Cs2Ba2US6 (C2/m), T = 300 K / r²SCAN+rVV10 / lattice thermal conductivity (a): 1.4 W/(m K) / lattice thermal conductivity (b): 1.3 W/(m K) / lattice thermal conductivity (c): 1.1 W/(m K)
NiCr2TiO6 (R3), at 300 K / r²SCAN+U / lattice thermal conductivity: 20 W/(m K) / isotopically pure lattice thermal conductivity: 20 W/(m K) / lattice thermal conductivity in 100 nm grains: 10 W/(m K) / lattice thermal diffusivity: 6.6 mm²/s / isochoric heat capacity: 3.06 MJ/(m³ K) / heat capacity weighted anharmonic linewidth percent of frequency: 0.97
Sc2CrVO6 (R3), at 600 K / r²SCAN+U / lattice thermal conductivity (a): 6.9 W/(m K) / lattice thermal conductivity (b): 6.9 W/(m K) / lattice thermal conductivity (c): 6.1 W/(m K)
cadmium selenite (Pnma), T = 300 K / r2SCAN meta-GGA / lattice thermal conductivity: 3.8 W/(m K) / isotopically pure lattice thermal conductivity: 3.9 W/(m K) / lattice thermal conductivity in 100 nm grains: 2.9 W/(m K) / lattice thermal diffusivity: 1.6 mm²/s / isochoric heat capacity: 2.41 MJ/(m³ K) / heat capacity weighted anharmonic linewidth percent of frequency: 3.3
Mg2HgSe3 (Cc), T = 300 K / r²SCAN+rVV10 / lattice thermal conductivity: 1.1 W/(m K) / isotopically pure lattice thermal conductivity: 1.2 W/(m K) / lattice thermal conductivity in 100 nm grains: 0.83 W/(m K) / lattice thermal diffusivity: 0.79 mm²/s / isochoric heat capacity: 1.44 MJ/(m³ K) / heat capacity weighted anharmonic linewidth percent of frequency: 3.0
SrCaSb (I4/mmm), at 300 K / r²SCAN+rVV10 / lattice thermal conductivity: 4.3 W/(m K) / isotopically pure lattice thermal conductivity: 4.4 W/(m K) / lattice thermal conductivity in 100 nm grains: 3.2 W/(m K) / lattice thermal diffusivity: 3.7 mm²/s / isochoric heat capacity: 1.18 MJ/(m³ K) / heat capacity weighted anharmonic linewidth percent of frequency: 1.3
LaMg2TaN4 (Pmn21), at 600 K / r2SCAN meta-GGA / lattice thermal conductivity (a): 6.0 W/(m K) / lattice thermal conductivity (b): 2.7 W/(m K) / lattice thermal conductivity (c): 3.9 W/(m K)
DyTiO3Cl (C2/m), at 600 K / r2SCAN meta-GGA / lattice thermal conductivity: 2.1 W/(m K) / isotopically pure lattice thermal conductivity: 2.2 W/(m K) / lattice thermal conductivity in 100 nm grains: 1.9 W/(m K) / lattice thermal diffusivity: 0.82 mm²/s / isochoric heat capacity: 2.61 MJ/(m³ K) / heat capacity weighted anharmonic linewidth percent of frequency: 6.4
NiSeO4·H2O (C2/c), T = 300 K / r²SCAN+U / lattice thermal conductivity: 4.4 W/(m K) / isotopically pure lattice thermal conductivity: 4.4 W/(m K) / lattice thermal conductivity in 100 nm grains: 3.3 W/(m K) / lattice thermal diffusivity: 1.8 mm²/s / isochoric heat capacity: 2.45 MJ/(m³ K) / heat capacity weighted anharmonic linewidth percent of frequency: 2.6
Ti2Pt2InBi (I-42d), T = 300 K / r2SCAN meta-GGA / lattice thermal conductivity: 8.5 W/(m K) / isotopically pure lattice thermal conductivity: 8.5 W/(m K) / lattice thermal conductivity in 100 nm grains: 3.9 W/(m K) / lattice thermal diffusivity: 4.4 mm²/s / isochoric heat capacity: 1.92 MJ/(m³ K) / heat capacity weighted anharmonic linewidth percent of frequency: 0.64
MgBeSn2P4 (I-4), T = 300 K / r2SCAN meta-GGA / lattice thermal conductivity: 21 W/(m K) / isotopically pure lattice thermal conductivity: 23 W/(m K) / lattice thermal conductivity in 100 nm grains: 7.1 W/(m K) / lattice thermal diffusivity: 13 mm²/s / isochoric heat capacity: 1.59 MJ/(m³ K) / heat capacity weighted anharmonic linewidth percent of frequency: 0.47
MgRu2O6 (P321), at 600 K / r2SCAN meta-GGA / lattice thermal conductivity (a): 7.4 W/(m K) / lattice thermal conductivity (b): 7.4 W/(m K) / lattice thermal conductivity (c): 8.9 W/(m K)
AgFe(CO3)2 (R-3), at 600 K / r²SCAN+U / lattice thermal conductivity: 1.8 W/(m K) / isotopically pure lattice thermal conductivity: 1.8 W/(m K) / lattice thermal conductivity in 100 nm grains: 1.6 W/(m K) / lattice thermal diffusivity: 0.56 mm²/s / isochoric heat capacity: 3.18 MJ/(m³ K) / heat capacity weighted anharmonic linewidth percent of frequency: 5.4
Gd6MoO12 (R-3), at 300 K / r2SCAN meta-GGA / lattice thermal conductivity (a): 3.0 W/(m K) / lattice thermal conductivity (b): 3.0 W/(m K) / lattice thermal conductivity (c): 3.8 W/(m K)
Mg2Ga2S5 (P-3m1), at 600 K / r²SCAN+rVV10 / lattice thermal conductivity: 4.6 W/(m K) / isotopically pure lattice thermal conductivity: 4.6 W/(m K) / lattice thermal conductivity in 100 nm grains: 3.6 W/(m K) / lattice thermal diffusivity: 2.3 mm²/s / isochoric heat capacity: 2.01 MJ/(m³ K) / heat capacity weighted anharmonic linewidth percent of frequency: 3.2
zinc silicate phase II, T = 300 K / r2SCAN meta-GGA / lattice thermal conductivity: 11 W/(m K) / isotopically pure lattice thermal conductivity: 11 W/(m K) / lattice thermal conductivity in 100 nm grains: 5.8 W/(m K) / lattice thermal diffusivity: 4.1 mm²/s / isochoric heat capacity: 2.58 MJ/(m³ K) / heat capacity weighted anharmonic linewidth percent of frequency: 1.3